Computed values

monoclinic rubidium potassium ruthenium fluoride (Rb2KRuF6) (C2/m) was studied in r2SCAN, where its closest Ru–F contact distance equals 1.98 Å, its closest K–F contact distance equals 2.51 Å and its closest Rb–F contact distance equals 2.84 Å.

monoclinic indium molybdenum oxide (In3MoO7) (P2_1) was studied in r²SCAN+U, where its closest Mo–O contact distance equals 1.81 Å and its closest In–O contact distance equals 2.10 Å.

Within r2SCAN, the (0 0 1) face of monoclinic hafnium aluminum silicide (Hf4AlSi4) (C2/m) (Al termination above HfSi) is found to have an E_vac − EF of 4.45 eV.

The Si 2p core level of BaCu2Si2O7 (Pnma) (reference: silicon, in space group 227) was studied in r2SCAN, where its binding energy relative to the valence band maximum equals 100.05 eV, its XPS chemical shift equals 1.26 eV, its core-level shift in the initial-state approximation equals -0.69 eV and its relaxation contribution to the binding energy shift equals 1.94 eV.

Within HSE06, 2H-SiC (P63mc) is found to have a theoretical energy gap of 3.16 eV. In experiments on it, the band gap is 3.3 eV (2H, indirect).

Within r²SCAN with HSE06 band edges, C on P's site in InAl2P3 (Cc) (site 4a at 0.11 0.42 0.37, in the growth that favours it most) is found to have a defect formation energy of the +1 charge state for EF at the valence band edge of 3.17 eV, a defect formation energy of the 0 charge state for EF at the valence band edge of 2.77 eV and a defect formation energy of the -1 charge state for EF at the valence band edge of 2.83 eV.

Within r²SCAN+rVV10, monoclinic RhTeI (C2/m) is found to have a ⟨V_Bader⟩(Rh) of 17.7 Å³, a ⟨V_Bader⟩(Te) of 31.1 Å³ and a ⟨V_Bader⟩(I) of 34.9 Å³.

Within r²SCAN+rVV10, tetragonal indium rhenium sulfide (InReS3) (I-4m2) is found to have a theoretical energy gap of 1.00 eV.

Within r2SCAN, orthorhombic Ba-Ca-Au compound BaCa2Au2 (Cmc2_1) is found to have a free-carrier plasma frequency of 2.43 eV, an rms electron group velocity at EF of 3.25 ×10⁵ m/s, a bulk resistivity × electron mean free path of 30.3 ×10⁻¹⁶ Ω m², a lowest Drude plasma frequency of 2.14 eV, a maximum plasma frequency of 2.66 eV and an electrical resistivity times electron mean free path (ρ·λ) for transport along the best axis of 25.4 ×10⁻¹⁶ Ω m².

Within r2SCAN, monoclinic SrB2S4 (P2_1/c) (at 600 kelvin) is found to have a lattice heat conductivity of 1.3 W/mK, a phonon thermal conductivity of the isotopically pure crystal of 1.3 W/mK, a polycrystalline lattice thermal conductivity (100 nm grain size) of 1.1 W/mK, a lattice thermal diffusivity of 0.62 mm²/s, a CV of 2.02 MJ/(m³ K) and a specific-heat-weighted anharmonic phonon linewidth in percent of frequency of 3.6.

Within Meep, on r²SCAN+rVV10 with the gap of HSE06, monoclinic K2Si2S5 (C2/c) is found to have a WGP extinction ratio at λ = 193 nm of 34.2 dB and a WGP transmittance T at λ = 193 nm of 26 %.

orthorhombic Nb-Ni compound NbNi4 (Imma) was studied in r2SCAN, where its zz component of the Nb electric-field-gradient tensor in its principal axis system equals -0.68 ×10²¹ V/m², its Nb quadrupolar asymmetry parameter ηQ equals 0.43, its magnitude of CQ(Nb) equals 5.24 MHz and its highest-frequency Nb NQR line equals 0.859 MHz.

Within r2SCAN, tetragonal La-Ni-Zn-Ga compound La2NiZn3Ga4 (P-4m2) is found to have a 5d orbital population per La atom (occupied states) of 2.3, an occupied La 5d band center relative to the Fermi level of -2.25 eV, a 4f orbital population per La atom (occupied states) of 0.2, an occupied La 4f band center relative to the Fermi level of -1.58 eV, a 3d orbital population per Ni atom (occupied states) of 8.9 and an occupied Ni 3d band center relative to the Fermi level of -1.54 eV.

Within r²SCAN+rVV10, TlCu2SnCl8 (P-1) is found to have an electron effective mass m* of 14.00 mₑ.

Interstitial Ga in beta-Ga2Se3 (Cc) was studied in HSE06 (remark: further charges may be stable), where its (3+/+) transition level above the valence band equals 1.06 eV, its (3+/+) transition level below the conduction band equals 1.05 eV, its (+/−) transition level above the valence band equals 2.08 eV and its (+/−) transition level below the conduction band equals 0.03 eV.

Within r²SCAN+D3(BJ), SrZnO2 (P3121) is found to have an average electronic part of the relative permittivity of 3.638, a directionally averaged long-wavelength refractive index of 1.907 and an optical anisotropy Δn (ne − no) of 0.005.